DFT results

At the Boltzmann equation in r²SCAN level, CsLi2PS4 in I-42m, No. 121 (temperature: 300) shows an average relative linewidth ⟨Γ/ω⟩ at room temperature from the r2SCAN phonon Boltzmann equation of 10.2 %.